Computed values

| Crystal | Space group | Theory | Remark | O K-edge XANES first-peak cross section (BSE) [Mb] |
|---|---|---|---|---|
| Cs2Al2As2O7 | Imm2 | the Bethe-Salpeter equation for an X-ray absorption spectrum (on r2SCAN's bands) | at one of O's 3 sites | 1.97 |